Computed values

Task: estimate the r2SCAN+rVV10, against HSE06's band edges result for zinc incorporated on the aluminum sublattice in Al2 Se1 Te2 in Cc, no. 9.
Answer: ionisation energy of the Zn acceptor (EA − E_VBM) 0.51 eV and deepest defect transition level, from the nearer of the VBM and CBM 0.51 eV